First-principles data

## moskvinite KNa2YSi6O15, V(O) center, 8h site at (0, 0.12, 0.41)
DD-RSH-CAM results
remark: further charges may be stable
(+2/0) CTL above the VBM: 5.84 eV
(+2/0) CTL below the CBM: 3.75 eV

## ZnC6H2O4N2·2H2O (P-1), C vacancy, site 2i at 0.09 0.88 0.38
r²SCAN+rVV10 with HSE06 band edges results
zero-phonon transition energy for electron capture by the q = +1 defect: 3.34 eV
lattice reorganization energy λ (e⁻ capture, initial q = +1): 1.92 eV
mean energy of the phonons coupled to electron capture by a center of charge +1: 63 meV
classical electron capture barrier ΔEb (initial charge +1): 0.26 eV
emission maximum assuming radiative electron capture by a center of charge +1: 1.42 eV
photoluminescence linewidth at 300 K for recombination of a conduction-band electron with the defect in charge state +1: 0.89 eV

## Zn2(OH)3Cl (Pnma, no. 62)
r²SCAN results
conduction-band effective mass: 0.37 m_e

## C26H30I6N4S2 (P-1, no. 2)
r²SCAN+rVV10 results
calculated smallest direct gap: 2.05 eV
calculated band gap in the presence of spin-orbit coupling: 1.80 eV

## Ca2Zn5Sn (Cmcm)
r²SCAN results
bulk resistivity times mean free path along the axis where the product is largest: 22.5 ×10⁻¹⁶ Ω m²

## La0.238Nd0.762AlO3 (Pm-3m), random alloy
r²SCAN results
average volume per atom: 10.6 Å3/atom

## C15 CaPt2, (111) slab, Pt-terminated, with Ca beneath
r²SCAN results
work function φ: 3.69 eV

## Ruddlesden-Popper distrontium titanate
r²SCAN results
highest polar LO phonon frequency: 727 1/cm

## Ba3CaBi6Se13 (P21/m)
r²SCAN+rVV10 results
hull distance: 0.0 meV per atom
cohesive energy per atom: 3.74 eV/atom
theoretical density: 6.63 g/cm3
formation enthalpy with spin-orbit coupling: -1.093 eV/atom

## LiCa2C3H (P4/mbm, no. 127), conduction electrons
r²SCAN + SOC results
Seebeck coefficient at 900 K and a carrier concentration of 1e+18 cm⁻³: -708 μV K⁻¹
Seebeck coefficient at 900 K and a carrier concentration of 1e+19 cm⁻³: -510 μV K⁻¹
Seebeck coefficient at 900 K and a carrier concentration of 1e+20 cm⁻³: -314 μV K⁻¹
Seebeck coefficient at 900 K and a carrier concentration of 1e+21 cm⁻³: -135 μV K⁻¹

## LiMnAlH6 (P21/c, no. 14)
r²SCAN results
electron DOS mass mde: 6.6 m_e
Nc at 300 K: 4.2e+20 cm^-3
gap to the next-higher conduction band in the same spin channel: 0.00 eV
hole effective mass: 15 m_e
mdh*: 14 m_e
300 K effective density of valence-band states NV: 1.3e+21 cm^-3

## O0.6667Hf0.3333 glass, Os(Hf) center
HSE06 results
remark: this method missed its lab check; a learned potential made the glass
trap level σ over sites (vertical transition +2 → +1, energies from Ev): 0.34 eV
trap level σ over sites (vertical transition +1 → +2, energies from Ev): 0.21 eV
trap level σ over sites (vertical transition +1 → 0, energies from Ev): 0.13 eV
trap level σ over sites (vertical transition 0 → +1, energies from Ev): 0.17 eV
trap level σ over sites (vertical transition 0 → -1, energies from Ev): 0.19 eV
trap level σ over sites (vertical transition -1 → 0, energies from Ev): 0.24 eV

## Ba2Sb2O5 (P21/c, no. 14)
r²SCAN results
mean vibrational wavenumber of the Ba sublattice: 97 1/cm
mean vibrational wavenumber of the Sb sublattice: 162 1/cm
mean vibrational wavenumber of the O sublattice: 341 1/cm

## orthorhombic germanium(IV) sulfide (Fdd2, no. 43)
r²SCAN+rVV10 results
pressure dependence ∂νi/∂P of the highest-frequency vibration: 6.5 cm-1/GPa
Grüneisen constant of the highest-frequency vibration: 0.30
smallest Gruneisen parameter of phonon modes at 50 cm-1 and above: -0.2
elastic bulk modulus: 20 GPa
observed: GeS2 (amorphous): bulk modulus = 13.5 GPa

## Cr3RuN (Pm-3m, no. 221)
r²SCAN results
highest magnetic moment on any atom: 2.06 Bohr magnetons
net magnetization: 0.00 T
abs(P(EF)): 0.00 %
E(lowest non-FM order) − E(FM): -217.3 meV per magnetic atom

## B20 nickel monosilicide
LAK results
near-Fermi-level density of states (DOS, window half-width ≈ 0.2 eV): 0.313 states/eV per atom